{"formula": "Co(ClO4)2", "sg": "R-3", "xc": "HSE06", "computed least direct gap [eV]": 4.99}
{"formula": "diamond (C)", "case": "interstitial W", "xc": "r2SCAN with HSE06 band edges", "zero phonon line (hole capture at charge -1) [eV]": 3.82, "relaxation energy (hole capture at charge -1) [eV]": 0.15, "mean phonon energy (hole capture at charge -1) [meV]": 110, "lower bound on the Huang Rhys factor (hole capture at charge -1)": 1.3, "classical barrier to nonradiative capture (hole capture at charge -1) [eV]": 22.74, "emission peak if radiative (hole capture at charge -1) [eV]": 3.67}
{"formula": "Ca3AgAu4", "sg": "P4/mmm", "xc": "r2SCAN", "bulk modulus [GPa]": 64}
{"formula": "Na2HfO3", "sg": "C2/m", "xc": "r2SCAN", "hole self-trapping energy [eV]": 0.91, "depth of the self-trapped hole's level [eV]": 2.47}
{"formula": "ZrAt2Cl", "sg": "Cmcm", "xc": "r2SCAN+rVV10", "states at the Fermi level per eV per atom of its element (Zr 4d)": 0.66, "states at the Fermi level per eV per atom of its element (At 6p)": 0.072, "states at the Fermi level per eV per atom of its element (Cl 3p)": 0.028}
{"formula": "Sr2CaP2", "sg": "Ibam", "xc": "r2SCAN+rVV10", "nearest neighbours (Ca–P) [Å]": 2.83, "nearest neighbours (Sr–P) [Å]": 3.00}
{"formula": "HfRu3B", "sg": "Pm-3m", "xc": "r2SCAN", "elastic constant (C11) [GPa]": 514, "elastic constant (C12) [GPa]": 133, "elastic constant (C44) [GPa]": 138}
{"formula": "ScSn", "sg": "Cmcm", "xc": "HISS", "volume [Å³ per atom]": 23.5}
{"formula": "PbAg2Se2", "sg": "P-3m1", "xc": "PBEsol", "volume [Å³ per atom]": 23.6}
{"formula": "GdCuO3", "sg": "Pnma", "case": "at T = 300 K", "xc": "r2SCAN", "lattice thermal conductivity [W/(m K)]": 9.2, "isotopically pure lattice thermal conductivity [W/(m K)]": 9.3, "lattice thermal conductivity in 100 nm grains [W/(m K)]": 5.8, "lattice thermal diffusivity [mm²/s]": 3.3, "isochoric heat capacity [MJ/(m³ K)]": 2.82, "heat capacity weighted anharmonic linewidth percent of frequency": 1.4}
{"formula": "CaMg7Si8As16", "sg": "P1", "xc": "r2SCAN", "bulk modulus [GPa]": 62}
{"formula": "I4mm BaSrTi2O6(100) [perovskite (110)] on F-43m LiZnP(110)", "xc": "r2SCAN+rVV10 with HSE06 band edges", "valence offset (film less substrate) [eV]": -3.31, "conduction offset (film less substrate) [eV]": -1.85}
{"formula": "AlIn2Sb3", "sg": "Imm2", "case": "+1% uniaxial strain parallel to [100]", "xc": "HSE06", "computed band gap [eV]": 0.00}
{"formula": "Ti8C5", "sg": "R-3m", "case": "at 600 K", "xc": "r2SCAN", "median free path (heat carriers) [nm]": 56, "median speed (heat carriers) [km/s]": 4.6, "median lifetime (heat carriers) [ps]": 12}
{"formula": "InGa2N3", "sg": "Cc", "case": "electron carriers", "xc": "r2SCAN + SOC", "Seebeck coefficient at 900 K (doping 1e+18 per cm³) [μV/K]": -374, "Seebeck coefficient at 900 K (doping 1e+19 per cm³) [μV/K]": -190, "Seebeck coefficient at 900 K (doping 1e+20 per cm³) [μV/K]": -68}
{"formula": "CoSb2-type RhP2", "case": "substitutional S on the P site, crystallographic site 4e, x/a = 0.34, y/b = 0.62, z/c = 0.13", "xc": "r2SCAN with HSE06 band edges", "remark": "further charges may be stable", "transition level above valence band (+1/0) [eV]": 0.78, "transition level below conduction band (+1/0) [eV]": 0.04}